Within r2SCAN, Y4Pt2Ag (R-3m) is found to have an elastic constant (C11) of 115 GPa, an elastic constant (C12) of 78.0 GPa, an elastic constant (C13) of 69.1 GPa, an elastic constant (C33) of 112 GPa, an elastic constant (C44) of 36.9 GPa and an elastic constant (C14) of 4.8 GPa.

La$_{3}$Y$_{4}$S$_{8}$ (C2/m, #12) was studied in r2SCAN, where its elastic constant (C46) equals 0.4 GPa.

Within r2SCAN, Zr$_{6}$Sn$_{2}$O (P4/mnc, #128) is found to have an elastic constant (C11) of 226 GPa, an elastic constant (C12) of 53.7 GPa, an elastic constant (C13) of 94.8 GPa, an elastic constant (C33) of 173 GPa, an elastic constant (C44) of 44.8 GPa and an elastic constant (C66) of 1.7 GPa.

Mg$_{4}$SiS$_{6}$ (Cc, #9) was studied in r2SCAN, where its elastic constant (C46) equals 0.8 GPa.

BaCu$_{2}$(PO$_{4}$)$_{2}$ (P$\bar{1}$, #2) was studied in r2SCAN, where its elastic constant (C24) equals -16.4 GPa, its elastic constant (C25) equals 3.5 GPa, its elastic constant (C26) equals 18.4 GPa, its elastic constant (C34) equals -6.0 GPa, its elastic constant (C35) equals 12.4 GPa and its elastic constant (C36) equals 8.5 GPa.

Within r2SCAN+rVV10, RbTb$_{2}$Ag$_{3}$Te$_{5}$ (Cmcm, #63) is found to have an elastic constant (C44) of 19.8 GPa, an elastic constant (C55) of 19.6 GPa and an elastic constant (C66) of 17.1 GPa.

Within r2SCAN, hafnium phosphide (HfP) (R3m, #160) is found to have an elastic constant (C11) of 247 GPa, an elastic constant (C12) of 86.3 GPa, an elastic constant (C13) of 108 GPa, an elastic constant (C33) of 263 GPa, an elastic constant (C44) of 118 GPa and an elastic constant (C14) of -21.2 GPa.

Within r2SCAN+rVV10, Sr$_{2}$GaGeAs (P2$_{1}$/m, #11) is found to have an elastic constant (C44) of 23.1 GPa, an elastic constant (C55) of 12.9 GPa, an elastic constant (C66) of 22.1 GPa, an elastic constant (C15) of 4.9 GPa, an elastic constant (C25) of -0.8 GPa and an elastic constant (C35) of 2.2 GPa.